Calculated properties

Compound	Space group	Functional	Result	expt.
intermetallic Y7Co6Sn23	P-3m1, No. 164	r2SCAN	formation energy relative to the convex hull 15 meV atom⁻¹; cohesive energy 4.03 eV per atom; N(EF) 0.26 per eV per atom; band-structure Sommerfeld coefficient γ_band 22.0 mJ/(mol K²); density 7.69 g/cm^3; formation enthalpy with spin-orbit coupling -0.357 eV per atom	-
lanthanum trialuminide (LaAl3)	Cmcm, No. 63	r2SCAN	formation energy relative to the convex hull 9 meV atom⁻¹; cohesive energy 4.15 eV per atom; N(EF) 0.22 per eV per atom; band-structure Sommerfeld coefficient γ_band 2.04 mJ/(mol K²); density 4.03 g/cm^3	LaAl3 (P63/mmc): density = 4.12 g/cm³ (X-ray density)
intermetallic YHfFe4	F-43m, No. 216	r2SCAN	formation energy relative to the convex hull 55 meV atom⁻¹; cohesive energy 4.94 eV per atom; N(EF) 0.31 per eV per atom; band-structure Sommerfeld coefficient γ_band 4.38 mJ/(mol K²); density 8.77 g/cm^3; formation enthalpy with spin-orbit coupling -0.083 eV per atom	-
intermetallic NiBi2	P-3m1, No. 164	r2SCAN+rVV10	formation energy relative to the convex hull 30 meV atom⁻¹; cohesive energy 3.31 eV per atom; N(EF) 0.48 per eV per atom; band-structure Sommerfeld coefficient γ_band 3.42 mJ/(mol K²); density 10.8 g/cm^3; formation enthalpy with spin-orbit coupling 0.068 eV per atom	-
intermetallic Hf2Ni6Pt	C2/m, No. 12	r2SCAN	formation energy relative to the convex hull 81 meV atom⁻¹; cohesive energy 5.63 eV per atom; N(EF) 0.75 per eV per atom; band-structure Sommerfeld coefficient γ_band 15.93 mJ/(mol K²); density 12.67 g/cm^3; formation enthalpy with spin-orbit coupling -0.484 eV per atom	-
intermetallic YPd2Sn4	Pnma, No. 62	r2SCAN	formation energy relative to the convex hull 52 meV atom⁻¹; cohesive energy 4.14 eV per atom; N(EF) 0.35 per eV per atom; band-structure Sommerfeld coefficient γ_band 5.67 mJ/(mol K²); density 8.25 g/cm^3; formation enthalpy with spin-orbit coupling -0.517 eV per atom	-
Ca4Sb2N	I4/mmm	r2SCAN+rVV10	formation energy relative to the convex hull 58 meV atom⁻¹; cohesive energy 3.95 eV per atom; N(EF) 0.41 per eV per atom; band-structure Sommerfeld coefficient γ_band 6.72 mJ/(mol K²); density 3.85 g/cm^3; formation enthalpy with spin-orbit coupling -1.210 eV per atom	-
La4SnAs2	I-42d	r2SCAN+rVV10	formation energy relative to the convex hull 50 meV atom⁻¹; cohesive energy 5.11 eV per atom; N(EF) 0.90 per eV per atom; band-structure Sommerfeld coefficient γ_band 14.84 mJ/(mol K²); density 6.58 g/cm^3; formation enthalpy with spin-orbit coupling -1.326 eV per atom	-
intermetallic TiTaSn4	I4/mcm, No. 140	r2SCAN	formation energy relative to the convex hull 77 meV atom⁻¹; cohesive energy 4.35 eV per atom; N(EF) 0.63 per eV per atom; band-structure Sommerfeld coefficient γ_band 8.88 mJ/(mol K²); density 8.64 g/cm^3; formation enthalpy with spin-orbit coupling -0.068 eV per atom	-
barium platinum indium arsenide Ba2Pt4InAs3	P-4m2, No. 115	r2SCAN	formation energy relative to the convex hull 136 meV atom⁻¹; cohesive energy 4.58 eV per atom; N(EF) 0.58 per eV per atom; band-structure Sommerfeld coefficient γ_band 13.7 mJ/(mol K²); density 10.64 g/cm^3; formation enthalpy with spin-orbit coupling -0.775 eV per atom	-
intermetallic Sc12NiIn3	P4/mmm, No. 123	r2SCAN	formation energy relative to the convex hull 85 meV atom⁻¹; cohesive energy 4.03 eV per atom; N(EF) 0.82 per eV per atom; band-structure Sommerfeld coefficient γ_band 31.0 mJ/(mol K²); density 4.40 g/cm^3	-
intermetallic Mg6Pt2Ga	Immm, No. 71	r2SCAN	formation energy relative to the convex hull 80 meV atom⁻¹; cohesive energy 3.23 eV per atom; N(EF) 0.41 per eV per atom; band-structure Sommerfeld coefficient γ_band 8.64 mJ/(mol K²); density 5.69 g/cm^3; formation enthalpy with spin-orbit coupling -0.500 eV per atom	-